Calculated properties

Nd2NiO4 (Cmce) by r2SCAN+U and HSE06 => electronic permittivity 4.55, ionic permittivity 30.6, refractive index 2.13, birefringence 0.101, reflectance below the gap 0.131, electronic polarisability 11.9 Å³ per formula unit
BiInPt<sub>2</sub>Zr<sub>2</sub> (I-42d) by r²SCAN => mean Bader basin volume (Zr) 15.4 Å³, mean Bader basin volume (Pt) 27.3 Å³, mean Bader basin volume (In) 21.4 Å³, mean Bader basin volume (Bi) 27.1 Å³
Mn<sub>3</sub>NiZr<sub>2</sub> (R-3m) by r²SCAN => states at the Fermi level per eV per atom of its element (Zr 4d) 0.52, states at the Fermi level per eV per atom of its element (Mn 3d) 0.37, states at the Fermi level per eV per atom of its element (Ni 3d) 0.33
As<sub>2</sub>S<sub>5</sub> (Fdd2) by PBEsol => lowest optical phonon at the zone centre (negative if imaginary) 42.55 cm⁻¹, mean electronic relative permittivity 6.274, long-wavelength refractive index (mean over directions) 2.505; vs experiment: As2S5 (amorphous): refractive index 2.2 (at 633 nm)
V2Ru4CuGe (P4/mmm, tetragonal) by r²SCAN => bulk modulus 266 GPa
thortveitite-type Ge<sub>2</sub>O<sub>7</sub>Sc<sub>2</sub> by GW (G₀W₀@r2SCAN) => calculated band gap 7.15 eV
double perovskite Ba<sub>2</sub>NbO<sub>6</sub>Tm by r²SCAN (remark: 4f levels left out) => energy above hull 0.0 meV/atom, density 7.10 g/cm³
NiRuIrPt (P4mm) by r²SCAN => absorption of a small sphere in water (400 to 700 nm) 7.7 μm²/μm³, absorption of a small sphere in water (700 to 1350 nm) 1.8 μm²/μm³
Bi<sub>5</sub>La<sub>8</sub>Sn (I-4) by r2SCAN+rVV10 => field gradient Vzz (Sn) 5.02 ×10²¹ V/m², field gradient's asymmetry (Sn) 0.00
BO<sub>3</sub>PSr<sub>3</sub> (P6<sub>3</sub>/mmc), electrons in the conduction band by r2SCAN+SOC => Seebeck coefficient at 600 K (doping 1e+18 per cm³) -628 μV/K, Seebeck coefficient at 600 K (doping 1e+19 per cm³) -434 μV/K, Seebeck coefficient at 600 K (doping 1e+20 per cm³) -268 μV/K, Seebeck coefficient at 600 K (doping 1e+21 per cm³) -142 μV/K
Y3PtZn2 (P-3m1) by HSE06 => formation energy -0.73 eV/atom
Tutton salt Rb<sub>2</sub>Mg(SO<sub>4</sub>)<sub>2</sub>·6H<sub>2</sub>O by r2SCAN shifted to the HSE06 gap => onset of direct absorption at 1 per μm 8.06 eV, calculated onset above band gap 1.01 eV, onset of direct absorption at 10 per μm 9.12 eV, direct absorption at 589 nm 0.00 per μm, efficiency of an ideal solar cell 0.5 μm thick by direct absorption 0.0 %
C<sub>16</sub>H<sub>12</sub>K<sub>2</sub>O<sub>6</sub> (P2<sub>1</sub>/c) by r2SCAN+rVV10 => elastic constant (C46) 0.6 GPa
K2Sn(NH2)6 (R-3), H vacancy, site 18f at 0.04 0.76 0.3, in equilibrium with the phases into which the crystal would decompose by r2SCAN with HSE06 band edges => formation energy with Fermi level at valence band top (charge +1) 0.09 eV, formation energy with Fermi level at valence band top (charge 0) 1.91 eV, formation energy with Fermi level at valence band top (charge -1) 4.63 eV
BiClO<sub>3</sub>Te (Pnma) by r2SCAN+D4 => formation energy -1.26 eV/atom
CuMgPdSn (F-43m) by r²SCAN => nearest neighbours (Cu–Sn) 2.77 Å, nearest neighbours (Mg–Pd) 2.77 Å, nearest neighbours (Pd–Sn) 2.77 Å